{"formula": "rhombohedral SmOF", "case": "H at an interstitial site", "xc": "r2SCAN with HSE06 band edges", "remark": "4f levels left out", "(+/−) transition level above the valence band [eV]": 3.62, "(+/−) transition level below the conduction band [eV]": 2.62}
{"formula": "AlGaMgTeSe₃", "sg": "P1", "case": "at T = 300 K", "xc": "r2SCAN+rVV10", "intragranular κ_lat along the a axis (grain size 100 nm) [W/m·K]": 3.0, "intragranular κ_lat along the b axis (grain size 100 nm) [W/m·K]": 3.2, "c-axis lattice thermal conductivity of a single 100 nm grain [W/m·K]": 4.0}
{"formula": "Mg6In5Sn", "sg": "Cmmm", "xc": "DFT (r2SCAN)", "D(EF) [per eV per atom]": 0.33}
{"formula": "Co₆TiHfSc₄", "sg": "I4/mmm", "xc": "DFT (PBEsol)", "lowest Γ-point phonon frequency excluding acoustic modes (imaginary reported as negative) [cm-1]": 85.62}
{"formula": "CdSe", "sg": "P6₃mc", "experiment": "CdSe (wurtzite, P63mc): thermal conductivity 0.09 W/(cm K) (300 K)", "xc": "Boltzmann equation in the hybrid HSE06", "off-diagonal share of the lattice thermal conductivity at 300 K in an HSE06 BTE calculation [%]": 3.84, "κph anisotropy ratio (max/min, 300 K, HSE06-BTE)": 1.14, "smallest eigenvalue of the HSE06 κl tensor at 300 K [W/m·K]": 6.63, "mean ratio of phonon linewidth to phonon frequency at 300 K from the Boltzmann equation with HSE06 force constants [%]": 2.85, "HSE06-BTE ⟨κl⟩ at 300 K [W/m·K]": 7.25}
{"formula": "FeBaRb₂O₄", "sg": "I-4", "xc": "hybrid DFT (HSE06)", "computed lowest direct bandgap [eV]": 3.00}
{"formula": "MnOF2", "sg": "P21/c", "xc": "DFT (r2SCAN)", "V/N [A^3/atom]": 12.8}
{"formula": "Cd₂SeO₃F₂", "sg": "Pnma", "xc": "DFT (r2SCAN)", "mean force-constant self-term for Cd [N/m]": 152, "mean force-constant self-term for Se [N/m]": 543, "mean force-constant self-term for O [N/m]": 221, "mean force-constant self-term for F [N/m]": 86}
{"formula": "CrMo₃W₄", "sg": "P4/mmm", "xc": "DFT (r2SCAN)", "electron spin polarisation at εF [%]": -3}
{"formula": "scheelite ZrGeO₄", "experiment": "bulk modulus 238 GPa", "xc": "DFT (r2SCAN)", "K0 [GPa]": 226}
{"formula": "Pt₁₂MnCr₃", "sg": "P4/mmm", "xc": "DFT (r2SCAN)", "computed electronic band gap [eV]": 0.00}
{"formula": "P2/c InTaO₄(010) covered by Pm-3m FeNi₃(100)", "xc": "r2SCAN+rVV10", "smallest cross-interface atomic separation [angstrom]": 1.95, "interface dipole Δ [eV]": 0.73}
{"formula": "ZnCu₃Zr₂", "sg": "P6₃/mmc", "xc": "DFT (r2SCAN)", "remark": "metallic, and in good metals electrons carry most of the heat", "Pugh's ductility index (B/G)": 2.07, "speed of longitudinal sound waves [km s⁻¹]": 4.95, "shear wave velocity [km s⁻¹]": 2.69, "mean sound speed [km s⁻¹]": 3.00, "Debye temperature [K]": 359, "minimum lattice thermal conductivity [W/m·K]": 0.93}
{"formula": "ZrGe₂O₆", "sg": "P4₂/mnm", "xc": "G0W0@r2SCAN", "computed difference between the direct and fundamental G0W0 band gaps without excitonic effects [eV]": 0.00}
{"formula": "ZnZrO3", "sg": "Pnma", "xc": "MACE-MPA-0 (machine-learned potential)", "K0 [GPa]": 170}
{"formula": "W₃Hf₂", "sg": "R-3m", "xc": "hybrid DFT (HSE06)", "V/N [A^3/atom]": 17.7}